First-principles data

We ran MACE-MPA-0 (machine-learned potential) on monoclinic LuTaSe4 (lutetium tantalum selenide) (P2/c, #13) (remark: without LO-TO splitting) and found that its highest zone-center phonon is 210 cm-1.
We ran vdW-DF2 on cubic Ti-Rh-Cu-Sn compound TiRhCuSn (F-43m, #216) (remark: without LO-TO splitting) and found that its highest zone-center phonon is 169 cm-1.
When orthorhombic TiVNiSi3 (titanium vanadium nickel silicide) (Amm2, #38) is calculated with MACE-MPA-0 (machine-learned potential) (remark: without LO-TO splitting), the highest zone-center phonon is 403 cm-1.
When trigonal O6SbTiY (P-31c, #163) is calculated with DFT (r2SCAN) (remark: without LO-TO splitting), the highest zone-center phonon is 724 cm-1.
We ran DFT (r2SCAN) on trigonal Cd2S3Se3Zn4 (P3m1, #156) (ε_biax = -0.5% in the (10-10) plane) (remark: without LO-TO splitting) and found that its highest zone-center phonon is 327 cm-1.
We ran DFT (r2SCAN) on Li2SnF6 (P42/mnm) (remark: without LO-TO splitting) and found that its highest zone-center phonon is 616 cm-1.
We ran r²SCAN+rVV10 on CrTeS4 (P2/m) (remark: without LO-TO splitting) and found that its highest zone-center phonon is 360 cm-1.
We ran DFT-PBEsol on SrSnHgO2I2 (Cm) (remark: without LO-TO splitting) and found that its highest zone-center phonon is 504 cm-1.